Calculations on Ta<sub>2</sub>RuRh (Fm-3m, no. 225) with DFT (LDA) yield a cell volume per atom of 15.3 Å³ per atom.